Simulation summary

Q: What does GGA-PBEsol give for C1 Ge3 Si3 Sn1 in Amm2?
A: The unit-cell volume is 294.4 Å³, the number of atoms in the cell is 16 and the volume per atom is 18.40 Å³.

Q: What does revPBE give for Cs2 Mg1 Se8 Sn3 in P2₁2₁2₁ (remark: it relaxed far from the starting structure)?
A: The unit-cell volume (56 atoms) is 2391 Å³.

Q: What does r2SCAN meta-GGA give for Gd1 Li1 Pb2 S4 in I4/mmm?
A: The unit-cell volume is 390.9 Å³ and the number of atoms in the cell is 16.

Task: estimate the GGA-PBEsol result for C2 In2 Mn1 Mo3 in P3m1.
Answer: unit-cell volume (8 atoms) 110.3 Å³

Task: estimate the GGA-PBEsol result for Ge1 Si1 Ta1 Zr1 in Pmmm.
Answer: unit-cell volume 67.94 Å³ and number of formula units Z 1

Q: What does SevenNet-l3i5 (machine-learned potential) give for Al3 Fe1 Mn2 in P4/mmm?
A: The unit-cell volume is 76.12 Å³ and the number of formula units Z is 1.

Q: What does r2SCAN meta-GGA give for As1 B3 P2 in Cmc2₁?
A: The unit-cell volume (Z = 4) is 295.2 Å³.

Task: estimate the r2SCAN meta-GGA result for NbOsSb in F-43m.
Answer: unit-cell volume (12 atoms) 238.3 Å³ and volume per atom 19.86 Å³